Crystal & Symmetry & System & Functional & Remark & Result \\
\hline
LaCoRu & No. 74 & Mössbauer signal from 99Ru nuclei & DFT-r2SCAN & - & Ru Mössbauer isomer shift with respect to ruthenium metal 0.02 mm/s; quadrupolar coupling constant at the Ru nucleus -0.73 mm/s; electric field gradient V$_{zz}$ at Ru -9.38 ×10²¹ V/m²; asymmetry parameter of the electric field gradient at Ru 0.81 \\
Rb$_{2}$KNaH$_{4}$ & No. 63 & - & DFT-r2SCAN & - & number of electrons in occupied 4p states per Rb atom 6.0; Rb 4p-band center vs. VBM (occupied states) -10.53 eV; number of electrons in occupied 3p states per K atom 6.0; K 3p-band center vs. VBM (occupied states) -13.76 eV; number of electrons in occupied 1s states per H atom 1.6; H 1s-band center vs. VBM (occupied states) -0.70 eV \\
KYO$_{2}$ & No. 166 & - & DFT-r2SCAN & - & computed energy band gap 4.55 eV \\
TiIr$_{2}$ & No. 65 & - & DFT-r2SCAN & - & elastic modulus c$_{44}$ 99.9 GPa; elastic modulus c$_{55}$ 210 GPa; elastic modulus c$_{66}$ 208 GPa \\
MgVCoPd$_{5}$ & No. 123 & double counting: fixed, bands: r2scan, kelvin: 600 & r2SCAN+DMFT at 600 K with a fixed double counting & - & minimum of the magnetic-ion character at the VBM and at the CBM (DMFT, 0 if gapless or if the gap is set by a wide band) 0.00 % \\
KAuSe & Cmcm & K vacancy & r2SCAN+rVV10 with HSE06 band edges & further charges may be stable & (0/1−) acceptor level above the valence band 0.07 eV; (0/1−) acceptor level below the conduction band 2.66 eV \\
FrAuS & No. 63 & - & MS1 & - & formation energy from the elements -0.79 eV per atom \\
La$_{5}$AgAl$_{4}$ & No. 123 & - & DFT-r2SCAN & - & plasma frequency 2.60 eV; Fermi-surface rms average of v$_{F}$ 3.74 ×10⁵ m/s; interconnect figure of merit ρλ 31.4 ×10⁻¹⁶ Ω m²; lowest Drude plasma frequency 1.98 eV; maximum Drude plasma frequency 2.85 eV; ρλ product along the best axis 25.7 ×10⁻¹⁶ Ω m² \\